Simulation summary

monoclinic CuInSb [P2_1/m, #11] was studied in optB86b-vdW (remark: doubtful: it includes the strain energy of another functional's geometry), where its ΔEf equals 0.06 eV/atom.

monoclinic Br8K2Th [C2/m, #12] was studied in HSE06, where its calculated direct gap Eg^dir equals 3.23 eV, its calculated Eg (with SOC) equals 3.12 eV and its calculated SOC-corrected minimum direct gap equals 3.19 eV.

tetragonal As4Cu2GeSi [I-42m, #121] was studied in PET-MAD-S 1.6 (machine-learned potential), where its volume per atom equals 20.7 Å³ per atom.

hexagonal AcH3O3 [P6_3/m, #176] was studied in r2SCAN, where its VB1–VB2 splitting equals 0.47 eV.

Within r2SCAN+rVV10, Mn2SnSe4 [Pnma] is found to have a mean atoms-in-molecules (AIM) charge on Mn of 1.19 e, a mean atoms-in-molecules (AIM) charge on Sn of 1.28 e and a mean atoms-in-molecules (AIM) charge on Se of -0.91 e.

Within r2SCAN+rVV10, monoclinic CeSSe2 [P2_1/m, #11] (at T = 300 K) is found to have a percentage ratio of third-order to harmonic forces under classical thermal sampling of 20, a percent 4-phonon contribution to τ⁻¹ of heat-carrying phonons of 20 and a tunnelling contribution as a percentage of thermal conductivity of 4.

triclinic AuF5Mg [P-1, #2] was studied in r2SCAN, where its volume per atom equals 13.6 Å³ per atom.

Within r2SCAN, Cu2NiInS4 [I-42m] is found to have a density ρ of 4.68 g/cm³.

Ni5Cu3Zn3 [P1] was studied in r2SCAN, where its volume per atom equals 11.3 Å³ per atom.

Within PBEsol, NbZrTa2Si2 [Fmm2] (remark: without LO-TO splitting) is found to have a highest-frequency Γ mode without LO–TO splitting of 418 cm⁻¹.

triclinic Cs3LiO16Ti7 [P1, #1] was studied in r2SCAN, where its VB1–VB2 splitting equals 0.15 eV.

orthorhombic LiScSe4U [Imma, #74] was studied in r2SCAN+rVV10 shifted to the HSE06 gap, where its real part of the refractive index for E ∥ a at 589 nm equals 2.67, its nb(589 nm) equals 2.98 and its n (E ∥ c, λ = 589 nm) equals 2.71.

Within r2SCAN, orthorhombic AgAuCa2 [Amm2, #38] is found to have a Ca 3d partial density of states at the Fermi level per eV per Ca atom of 0.57, an Ag 4d partial density of states at the Fermi level per eV per Ag atom of 0.031 and an Au 5d partial density of states at the Fermi level per eV per Au atom of 0.044.

monoclinic AsS4Ti [P2/m, #10] was studied in r2SCAN+rVV10, where its G equals 23.8 GPa, its Young's modulus (Y) equals 59.3 GPa, its Poisson coefficient equals 0.25, its density ρ equals 3.46 g/cm³, its bulk modulus (K) equals 27.7 GPa and its universal anisotropy index (5G_V/GR + KV/KR − 6) equals 6.3.

Ca2PtSn3 [Fmmm] was studied in r2SCAN, where its Ca 3d partial density of states at the Fermi level per eV per Ca atom equals 0.28, its Pt 5d partial density of states at the Fermi level per eV per Pt atom equals 0.21, its Sn 5s partial density of states at the Fermi level per eV per Sn atom equals 0.007 and its Sn 5p partial density of states at the Fermi level per eV per Sn atom equals 0.40.

Within HSE06, the monoclinic FrGaS2(001) surface [C2/c, #15] (10.9 Å thick film) is found to have a calculated bandgap energy of 3.65 eV.

Within HSE06, W on Si's site in amorphous SiO2 (remark: this method failed its lab check; a learned potential made the glass; HSE06 spreads holes too much in silica) is found to have a std. dev. of the +2/+1 charge transition level (above VBM, over sites) of 0.12 eV, a std. dev. of the +1/0 charge transition level (above VBM, over sites) of 0.33 eV and a std. dev. of the 0/-1 charge transition level (above VBM, over sites) of 0.46 eV.

An iron-on-copper substitution (Fe_{Cu}) in monoclinic CdCu2GeS3Se [Cm, #8] was studied in HSE06, where its E(+/0) - E_VBM equals 1.34 eV and its E_CBM - E(+/0) equals 0.07 eV.

Within r2SCAN, orthorhombic Al6Co5Ru [Cmmm, #65] is found to have a magnetization M of 0.00 μ_B/atom.

cubic CoIrMgZr [P-43m, #215] was studied in PBEsol+DMFT, where its largest long-lived d-shell local moment in the paramagnetic state equals 0.475 μB, its max. instantaneous d moment equals 1.460 μB and its mass enhancement factor equals 1.898.

Within r2SCAN+rVV10, the 1T-HfS2(0001) surface (top layer S, then Hf) is found to have a cleavage energy per unit area of 19.2 meV Å⁻² and a mean tensile surface stress (τ11 + τ22)/2 of -0.1 N/m.

Experiment gives AgI (F-43m) a = 6.47 Å (cF8). Within RPBE, AgI [F-43m] is found to have an a of 6.792 Å.

Within r2SCAN, tetragonal CCa2InIr [P4/mmm, #123] is found to have an Ir 5d orbital occupancy per atom of 7.8, an occupied Ir 5d band center relative to the Fermi level of -2.91 eV, an In 5s orbital occupancy per atom of 1.6, an occupied In 5s band center relative to the Fermi level of -5.60 eV, an In 5p orbital occupancy per atom of 2.6 and an occupied In 5p band center relative to the Fermi level of -1.81 eV.

Within r2SCAN, the hexagonal CaCuSb(10-12) surface [P6_3/mmc, #194] (top layer CuSb, then 2 Ca) is found to have a change in distance of the outermost Cu atoms from the slab midplane on relaxation of -0.98 Å and a change in distance of the outermost Sb atoms from the slab midplane on relaxation of 0.06 Å.